Computed values

crystal  space group  functional  permittivity at 633 nm (ε1)  permittivity at 633 nm (ε2)
ScAgGaSn  Pmmm  r2SCAN  -5.8  25
Ni₂SeS  Cmm2  r2SCAN  -4.6  6.7
Ba₂ZnIn₃Ga₄  P4̄m2  r2SCAN  -1.1  26
PdAg₆Au₂  C2/m  r2SCAN  -12  7.0
Ca₂MgGe₂  P4/mbm  r2SCAN  3.3  8.7
Y3Pd4Zn4  Immm  r2SCAN  -11  15
YAsSe  I4/mmm  r2SCAN  -0.44  4.5
iron monoboride  I4₁/amd  r2SCAN  1.9  16
CaScNi₂Si₄  Amm2  r2SCAN  6.7  15
NbNiAu  P6̄m2  r2SCAN  14  34
SrTiIr  P4/nmm  r2SCAN  2.0  17
Ni₂RhGa  P4/mmm  r2SCAN  -2.1  22
CaAgAu2Zn4  R-3m  r2SCAN  -17  16
B2 TiCu  -  r2SCAN  1.9  14
LaMgAu4Sn2  R-3m  r2SCAN  -6.4  21
MgMo2Si2  P4/mbm  r2SCAN  19  28